Compound & Symmetry & Functional & Remark & Result \\
\hline
Mg4ZnSSeTe3 & Cm & WC & - & conventional cell volume (20 atoms) 580.3 Å³; volume per atom 29.01 Å³ \\
orthorhombic TaScN$_2$O & Ima2, No. 46 & MACE-MPA-0 (machine-learned potential) & doubtful & volume of the unit cell 237.6 Å³; number of atoms in the cell 20 \\